Computed values

PBE0 gives trigonal Hg<sub>5</sub>Se<sub>3</sub>Te<sub>3</sub>Zn (P3m1, #156) a computed smallest direct gap of 0.451 eV.
DD-r2SCANH gives AgHI2 (I4/mcm) a computed smallest direct gap of 2.676 eV.
r²SCAN predicts that orthorhombic Ga<sub>2</sub>InP<sub>3</sub> (Cmc2<sub>1</sub>, #36) ((100) plane strained biaxially by -2.4%) has a computed smallest direct gap of 1.376 eV.
evGW0@r2SCAN gives orthorhombic BaH<sub>4</sub>O<sub>4</sub>P<sub>2</sub> (Ccce, #68) (ε_[001] = -1%, uniaxial) a computed smallest direct gap of 8.232 eV.
r2SCAN+D4 gives borazine (BH<sub>2</sub>N) (under 2 GPa pressure) a computed smallest direct gap of 5.643 eV.
GGA-PBEsol gives Mg2CdZnO4 (P3m1) a computed smallest direct gap of 0.946 eV.
DD-PBE0+SOC gives triclinic Br<sub>3</sub>ClCsOV (P1, #1) a computed smallest direct gap of 2.893 eV.
HSE predicts that BeHgZn2S4 (R3m) (+1.5% uniaxial strain along [1-100]) has a computed smallest direct gap of 2.010 eV.
DD-RSH-CAM predicts that InGa2AlAs4 (P-42m) has a computed smallest direct gap of 1.344 eV.
DD-RSH-CAM gives thiourea (CH<sub>4</sub>N<sub>2</sub>S) (Pnma, #62) (under 3 GPa pressure) a computed smallest direct gap of 5.751 eV.
r2SCANh+SOC gives monoclinic silicon disulfide (P2<sub>1</sub>/c, #14) a computed smallest direct gap of 4.123 eV.
evGW@r2SCAN predicts that rhombohedral scandium(III) sulfide (R-3c, #167) has a computed smallest direct gap of 3.935 eV. In experiments on Sc2S3 (Fddd), the band gap is 2.8 eV.
HSE gives Ca2ScTaO6 (P4/mmm) a computed smallest direct gap of 4.589 eV.
rVV10 predicts that C25H20BrNO3 (P1) (at 1.5 GPa) has a computed smallest direct gap of 2.885 eV.
r2SCAN0 gives AlSeCl7 (P1) (at 6 GPa) a computed smallest direct gap of 4.967 eV.
GGA-PBEsol predicts that the (100) surface of Mg2C3 (C2/m) (9.3 Å film) has a computed smallest direct gap of 1.031 eV.
HSE gives trigonal CaO<sub>6</sub>TeZr (P312, #149) a computed smallest direct gap of 4.876 eV and an orientationally averaged effective hole mass (harmonic average) of 5.533 m0.
HSE predicts that orthorhombic CaO<sub>9</sub>Pb<sub>2</sub>Zr<sub>3</sub> (Cmmm, #65) (under 4.5 GPa pressure) has a computed smallest direct gap of 4.239 eV.
HSE predicts that orthorhombic CdHg<sub>2</sub>Se<sub>6</sub>Zn<sub>3</sub> (Pmm2, #25) has a computed smallest direct gap of 1.181 eV.
DD-r2SCANH predicts that monoclinic HgMg<sub>3</sub>O<sub>4</sub> (C2/m, #12) has a computed smallest direct gap of 3.629 eV.
HSE gives La2YBiO4Te2 (Amm2) (-2% uniaxial strain along [010]) a computed smallest direct gap of 2.000 eV.
GGA-PBEsol gives tetragonal I<sub>3</sub>Li<sub>2</sub>Tl (P-4m2, #115) (under 3 GPa pressure) a computed smallest direct gap of 3.101 eV.
DFT-LDA predicts that monoclinic magnesium metasilicate (P2<sub>1</sub>/c, #14) (ε<sub>biax</sub> = +3% in the (100) plane, all other strains zero) has a computed smallest direct gap of 4.644 eV. Experimentally, unstrained MgSiO3 (enstatite, Pbca) has a band gap of 8.8 eV (300 K, normal-incidence specular reflectance).
DD-PBE0 predicts that trigonal Cd<sub>3</sub>S<sub>4</sub>Se<sub>4</sub>Zn<sub>5</sub> (P3m1, #156) (under 6 GPa pressure) has a computed smallest direct gap of 2.042 eV.
r²SCAN predicts that monoclinic AuCoS<sub>2</sub> (C2/c, #15) has a computed smallest direct gap of 0.244 eV.
GGA-PBEsol gives orthorhombic Al<sub>5</sub>As<sub>3</sub>Se<sub>3</sub> (Pmm2, #25) a computed smallest direct gap of 1.134 eV.
PBEsol0 predicts that Hf4SnS9Se (P3m1) (at 8 GPa) has a computed smallest direct gap of 2.765 eV.
HSE predicts that tetragonal Ag<sub>2</sub>Cu<sub>2</sub>Te<sub>4</sub>Ti (I-42m, #121) has a computed smallest direct gap of 1.789 eV.
HSE06+D3 predicts that hexagonal lutetium bromide (P6<sub>3</sub>/m, #176) has a computed smallest direct gap of 4.602 eV.
N12-SX predicts that CaAg2Se2 (P-3m1) has a computed smallest direct gap of 1.476 eV.
r2SCAN-L predicts that Sr2TaN3 (C2/c) has a computed smallest direct gap of 2.724 eV.
HSE gives cubic C<sub>2</sub>N<sub>4</sub>Si (Pn-3m, #224) a computed smallest direct gap of 5.568 eV.